Simulation summary

* Co4FeGe (No. 12): SevenNet-l3i5 (machine-learned potential) unit cell volume (12 atoms) 136.5 Å³